First-principles data

DFT-PBEsol predicts that NaCl-type SnAs has an intrinsic coherence length ξ0 of 1931 nm, a λ⟨ω²⟩ of 104 meV², an intrinsic London penetration depth of 27 nm and a logarithmic average phonon frequency ω_log of 13.8 meV.
vdW-DF3-opt2 gives BaPtO3 (Pm-3m, no. 221) a density of 9.29 g/cm^3, a signed distance to the hull of all other phases (positive above) of 166 meV/atom and a Fermi-level density of states of 0.85 per eV per atom.